First-principles data

Formula & Symmetry & Method & Result \\
\hline
BiSe2 & C2/m & r2SCAN+rVV10 & V$_{zz}$ at the Bi nucleus -26.4 ×10²¹ V/m²; Bi quadrupolar asymmetry parameter η$_Q$ 0.27; magnitude of the Bi quadrupole coupling constant 270 MHz; highest ν$_{NQR}$(Bi) 44.7 MHz \\
Ba$_2$Ir$_3$LaO$_{12}$ & #166 & hybrid DFT (HSE06) & max abs(m) in Ir atomic spheres 0.72 Bohr magnetons; max abs(m) in O atomic spheres 0.36 Bohr magnetons \\
LaEuRu4Si4 & P4/mmm & DFT (r2SCAN) & ħω_p 3.57 eV; rms band velocity at the Fermi level 3.78 ×10⁵ m/s; ρλ 16.2 ×10⁻¹⁶ Ω m²; plasma frequency along the direction where it is lowest 3.14 eV; maximum plasma frequency 4.30 eV; figure of merit ρλ along the optimal transport axis 11.7 ×10⁻¹⁶ Ω m² \\
BeS$_2$Zn & #115 & SG4 & calculated direct band gap 3.028 eV \\